First-principles data

[r2SCAN] Ba2ZnTeO6 [Fm-3m]: band edge's slope at 300 K (valence edge at a fixed lattice) = 0.40 meV/K, band edge's zero point shift (valence edge at a fixed lattice) = 229 meV, band edge's shift at 300 K (valence edge at a fixed lattice) = 294 meV
[r2SCAN] In3AlAs4 [P-43m]: band edge's slope at 300 K (valence edge at a fixed lattice) = 0.15 meV/K, band edge's zero point shift (valence edge at a fixed lattice) = 22 meV, band edge's shift at 300 K (valence edge at a fixed lattice) = 56 meV
[r2SCAN] monoclinic Ga3 In1 O6 [Cm]: band edge's slope at 300 K (valence edge at a fixed lattice) = 0.46 meV/K, band edge's zero point shift (valence edge at a fixed lattice) = 295 meV, band edge's shift at 300 K (valence edge at a fixed lattice) = 380 meV
[r2SCAN] tetragonal P2 S6 Zr1 [P4₂/m]: band edge's slope at 300 K (valence edge at a fixed lattice) = 0.26 meV/K, band edge's zero point shift (valence edge at a fixed lattice) = 74 meV, band edge's shift at 300 K (valence edge at a fixed lattice) = 123 meV
[r2SCAN] monoclinic indium niobate [P2/c]: band edge's slope at 300 K (conduction edge at a fixed lattice) = -0.20 meV/K, band edge's zero point shift (conduction edge at a fixed lattice) = -203 meV, band edge's shift at 300 K (conduction edge at a fixed lattice) = -233 meV
[r2SCAN] cubic As7 Ga8 Sb1 [F4̄3m]: band edge's slope at 300 K (valence edge at a fixed lattice) = 0.15 meV/K, band edge's zero point shift (valence edge at a fixed lattice) = 20 meV, band edge's shift at 300 K (valence edge at a fixed lattice) = 52 meV
[r2SCAN] cubic hafnium(IV) nitride: band edge's slope at 300 K (conduction edge at a fixed lattice) = -0.05 meV/K, band edge's zero point shift (conduction edge at a fixed lattice) = -48 meV, band edge's shift at 300 K (conduction edge at a fixed lattice) = -54 meV
[r2SCAN] orthorhombic calcium orthostannate [Pbam]: band edge's slope at 300 K (valence edge at a fixed lattice) = 0.45 meV/K, band edge's zero point shift (valence edge at a fixed lattice) = 303 meV, band edge's shift at 300 K (valence edge at a fixed lattice) = 374 meV
[r2SCAN] BaTe2 [I4/mcm]: band edge's slope at 300 K (valence edge at a fixed lattice) = -0.01 meV/K, band edge's zero point shift (valence edge at a fixed lattice) = 12 meV, band edge's shift at 300 K (valence edge at a fixed lattice) = 8 meV
[r2SCAN] CdTe [P6422]: band edge's slope at 300 K (valence edge at a fixed lattice) = 0.04 meV/K, band edge's zero point shift (valence edge at a fixed lattice) = 16 meV, band edge's shift at 300 K (valence edge at a fixed lattice) = 24 meV